First-principles data

formula & symmetry & theory & result \\
\hline
AuC$_{6}$F$_{5}$ & Cmcm & PET-MAD-S 1.6+D3(BJ) (machine-learned potential) & volume 13.1 Å³ per atom \\
C$_{16}$H$_{16}$N$_{2}$O$_{4}$ & P$\bar{1}$ & HSE06 & calculated least direct gap 3.99 eV; calculated band gap with spin-orbit coupling 3.82 eV \\